First-principles data

* CdCl2-type cobalt dichloride [R-3m, no. 166], temp. 300 K: r²SCAN+U+rVV10 frequency ω at which the normalized cumulative κ_L reaches 50% 63 cm-1, frequency ω at which the normalized cumulative κ_L reaches 90% 139 cm-1
* CoSbTe [P2/m]: DFT (r2SCAN) (remark: metallic, and in good metals electrons carry most of the heat) B/G 1.46, longitudinal speed of sound 4.74 km/s, v_t 2.84 km/s, average sound velocity 3.14 km/s, Debye temperature T_D 339 K, lower limit of lattice thermal conductivity 0.76 W/(m K)